Simulation summary

DFT-r2SCAN gives C5 Ta6 (C2/m) a magnetic moment of 0.00 μB/formula unit.
DFT-r2SCAN predicts that B2 La3 Ni13 (P6/mmm) has a net moment of 0.00 μB/formula unit.